Formula & Space group & Functional & Remark & Result \\
\hline
VMg3O4 & #221 & r2SCAN & - & magnetic moment 0.00 μB per formula unit \\
Bi5PbBa4 & #12 & r2SCAN+rVV10 & - & total spin moment 0.00 μB/formula unit \\
CoRb2H5 & #63 & r2SCAN & - & net moment per formula unit 0.00 μB \\
In3Bi2O8 & #12 & r2SCAN & the magnetic order is undecided & net moment m per formula unit 0.71 μB \\